First-principles data

At the r2SCAN with independent particles and G0W0's gap, where absorption reaches 1 per μm level, thenardite (Na2SO4) (on the r2SCAN structure) shows a calculated optical gap of 10.37 eV.